First-principles data

## orthorhombic lithium protactinium zirconium sulfide (LiPaZrS4) (Imma)
r2SCAN results
magnetic moment: 1.87 μB per formula unit

## cubic Laves phase PuNi2
v2-sregTM results
remark: other calculations of this phase find no net moment
magnetic moment: 5.12 μB per formula unit

## trigonal Sn3V2S2Se8 (P3m1)
LDA results
remark: another spin order may be lower
magnetic moment: 2.23 μB per formula unit

## LuPd2Zn3 (P6/mmm)
PBE results
magnetic moment: 0.00 μB per formula unit

## orthorhombic manganese tin vanadium oxide (MnSnVO6) (Pbcn)
r²SCAN+U+rVV10 results
remark: the magnetic order is undecided
magnetic moment: 4.00 μB per formula unit

## monoclinic Sc2Fe2Ge2C (C2/m)
r2SCAN results
magnetic moment: 0.00 μB per formula unit

## monoclinic niobium molybdenum vanadium oxide (Nb2MoVO8) (Pm)
PBEsol results
remark: another spin order may be lower
magnetic moment: 1.67 μB per formula unit

## rhombohedral chromium aluminum fluoride (CrAlF6) (R-3)
r2SCAN results
magnetic moment: 3.00 μB per formula unit

## rhombohedral CsSn2CN3H6Br6 (R3)
r²SCAN+rVV10 results
magnetic moment: 0.00 μB per formula unit

## Ag4SnTe5 (I-4)
r²SCAN+rVV10 results
magnetic moment: 0.00 μB per formula unit

## monoclinic aluminum titanium chloride (Al2TiCl8) (P21/c)
r²SCAN+U+rVV10 results
magnetic moment: 0.00 μB per formula unit

## monoclinic calcium manganese selenide (Ca5MnSe6) (C2/m)
HSE06 results
remark: other calculations of this phase find no net moment
magnetic moment: 5.00 μB per formula unit